First-principles data

Calculations on Zn2Au2MgSr (P-3m1) with r2SCAN meta-GGA yield an optical dielectric constant (real part, 633 nm) of -8.5 and an optical dielectric constant (imaginary part, 633 nm) of 13.
With r2SCAN meta-GGA, we obtain for LaPdGa2Al (I-4m2) an optical dielectric constant (real part, 633 nm) of 0.90 and an optical dielectric constant (imaginary part, 633 nm) of 17.